Ru(0001) on AlF3(11−20) (rhombohedral trifluoride structure); r²SCAN+rVV10; spacing: 2.16 Å